Crystal & Space group & Method & Remark & Result \\
\hline
Cu$_{2}$CdGeTe$_{2}$S$_{2}$ & Fmm2 & r2SCAN + spin-orbit coupling & The undoped crystal's own electrons and holes change the coefficient by 10 μV/K or more up to 10¹⁸ per cm³ at 300 K, up to 10¹⁹ at 600 K and up to 10²⁰ at 900 K, and the second set's often at heavier doping and lower temperature too. Those values, of which some even have their sign reversed, hang on the gap, and on giving electrons and holes the same relaxation time. r2SCAN usually makes a gap too narrow. HSE06 gives these bands a gap of 0.72 eV & undoped Seebeck coefficient (c, 300 K) -269 μV/K; undoped Seebeck coefficient (c, 600 K) -178 μV/K; undoped Seebeck coefficient (c, 900 K) -148 μV/K \\
La3BiO4Se3 & Amm2 & r2SCAN + spin-orbit coupling & - & undoped Seebeck coefficient (a, 900 K) 774 μV/K; undoped Seebeck coefficient (b, 900 K) 193 μV/K; undoped Seebeck coefficient (c, 900 K) -389 μV/K \\
Hg2Cd3SeS4 & I-4m2 & r2SCAN + spin-orbit coupling & The undoped crystal's own electrons and holes change the coefficient by 10 μV/K or more up to 10¹⁸ per cm³ at 600 K and up to 10¹⁹ at 900 K, and the second set's often at heavier doping and lower temperature too. Those values, of which some even have their sign reversed, hang on the gap, and on giving electrons and holes the same relaxation time. r2SCAN usually makes a gap too narrow & undoped Seebeck coefficient (300 K) -684 μV/K; undoped Seebeck coefficient (600 K) -326 μV/K; undoped Seebeck coefficient (900 K) -212 μV/K \\
ZnIn3AsSe4 & P1 & HSE06 + spin-orbit coupling & - & undoped Seebeck coefficient (900 K) -595 μV/K \\